| compound | space group | theory | E_above_hull [meV per atom] | density ρ [g/cc] | formation energy with SOC [eV atom⁻¹] |
|---|---|---|---|---|---|
| Mn2CrSbO6 | P21/c | r²SCAN+U | 31 | 5.92 | -1.996 |